{"compound": "Rb2CdUSe4", "space_group": "P2/m, No. 10", "method": "r2SCAN+rVV10", "effective hole mass parallel to b [m_0]": 0.60}
{"compound": "TlEuI3", "space_group": "Cmcm, No. 63", "method": "r2SCAN+rVV10", "Nv at 300 K [per cm³]": 2.9e+21, "E(VB) − E(VB−1) in the spin channel of the valence-band maximum [eV]": 0.00, "splitting between the highest spin-up and highest spin-down valence states [eV]": 2.51}
{"compound": "WCoP2", "space_group": "P63/mmc", "method": "r2SCAN meta-GGA", "incompressibility [GPa]": 229}
{"compound": "Ra2ZnF6", "space_group": "I4/mmm, No. 139", "method": "r2SCAN meta-GGA", "electron effective mass m* [m_0]": 0.50}
{"compound": "RbPbBr3", "space_group": "Pnma", "method": "r2SCAN-L", "computed energy gap [eV]": 3.1}
{"compound": "B2S2O9", "space_group": "C2, No. 5", "system": "biaxial ε∥ = +0.5%, (001) plane", "method": "r2SCAN+rVV10", "electron effective mass m* [m_0]": 0.61}
{"compound": "Cs3Mo4O4(PO4)3", "space_group": "P1, No. 1", "method": "r2SCAN+U", "total magnetic moment per atom [μB/atom]": 0.2}
{"compound": "SrTiV2O8", "space_group": "P-3m1, No. 164", "method": "PET-MAD-S 1.6 (machine-learned potential)", "shear modulus (VRH average) [GPa]": 33.58, "isotropic Young's modulus in the Voigt–Reuss–Hill (VRH) scheme [GPa]": 87.95, "elastic stiffness coefficient c11 [GPa]": 152.5, "elastic stiffness coefficient c12 [GPa]": 76.23, "elastic stiffness coefficient c13 [GPa]": 39.79, "elastic stiffness coefficient c33 [GPa]": 103.2}
{"compound": "V5WSi2", "space_group": "P-4m2", "method": "r2SCAN meta-GGA", "EFG Vzz (W) [×10²¹ V/m²]": 14.9, "EFG asymmetry parameter η at the W site": 0.00, "EFG Vzz (Si) [×10²¹ V/m²]": 0.71, "EFG asymmetry parameter η at the Si site": 0.31}
{"compound": "CaAl2Si2-type BaCd2As2", "system": "lithium substitutional on cadmium", "method": "HSE06 hybrid DFT", "(0/1−) CTL above the VBM [eV]": 0.01, "(0/1−) CTL below the CBM [eV]": 0.97}
{"compound": "LaZnSi", "space_group": "Imma, No. 74", "method": "GGA-PBEsol", "density of states N(E) averaged over approximately EF ± 0.2 eV [states/eV per atom]": 0.555, "shear modulus (VRH average) [GPa]": 49.39, "isotropic Young's modulus in the Voigt–Reuss–Hill (VRH) scheme [GPa]": 123.3, "intraband plasma frequency ωp (isotropic average) [eV]": 3.181, "product of resistivity and electron mean free path, averaged over directions [10⁻¹⁶ Ω m²]": 22.01, "Poisson's ratio (Hill)": 0.248}
{"compound": "YZr2Cu9", "space_group": "R-3m", "method": "r2SCAN meta-GGA", "EFG Vzz (Y) [×10²¹ V/m²]": 4.69, "EFG asymmetry parameter η at the Y site": 0.00, "EFG Vzz (Zr) [×10²¹ V/m²]": 3.25, "EFG asymmetry parameter η at the Zr site": 0.00, "modulus of the zirconium nuclear quadrupole coupling e²Qq/h [MHz]": 13.8, "highest zero-field quadrupole resonance frequency of the Zr nuclei [MHz]": 4.15}
{"compound": "YSbS3", "space_group": "P2_1/m, No. 11", "method": "r2SCAN+SOC", "remark": "The undoped crystal's own electrons and holes change the coefficient by 10 μV/K or more up to 10¹⁸ per cm³ at 900 K, and the second set's often at heavier doping and lower temperature too. Those values hang on the gap, and on giving electrons and holes the same relaxation time. r2SCAN usually makes a gap too narrow. HSE06 gives these bands a gap of 1.36 eV", "intrinsic conductivity per unit relaxation time (σ/τ) at T = 600 K [×10¹⁸ per Ω m s]": 0.00051, "intrinsic conductivity per unit relaxation time (σ/τ) at T = 900 K [×10¹⁸ per Ω m s]": 0.022}
{"compound": "SnGeTe2", "space_group": "Pm, No. 6", "method": "r2SCAN+rVV10", "barycentre of the filled part of the Ge 4p band referenced to the valence band edge Ev [eV]": -3.82, "tellurium 5s occupation number per atom": 1.8, "barycentre of the filled part of the Te 5s band referenced to the valence band edge Ev [eV]": -11.83, "tellurium 5p occupation number per atom": 4.2, "barycentre of the filled part of the Te 5p band referenced to the valence band edge Ev [eV]": -3.40}
{"compound": "Zr2AgAl3", "space_group": "R-3m, No. 166", "method": "r2SCAN meta-GGA", "lightness (L*)": 76, "a* value": 0.00, "b* coordinate in CIELAB colour space": 1, "metric chroma C*ab": 1}
{"compound": "angelellite (Fe4O3(AsO4)2)", "method": "r2SCAN+SOC", "anisotropy constant K [MJ/m³]": 0.23}